DFT results

Crystal, Space group, Functional, Smallest principal electron effective mass [m_0], "Maximum electron effective mass m*e,max over all directions [m_0]", m*_DOS (electrons) [m_0], Effective conduction band density of states (300 K) [cm⁻³], mh [m_0], Smallest principal hole effective mass [m_0]
orthorhombic Ag₂CdSnTe₂Se₂, Fmm2, HSE06 + spin-orbit coupling, 0.087, 0.096, 0.075, 5.2e+17, 0.31, 0.13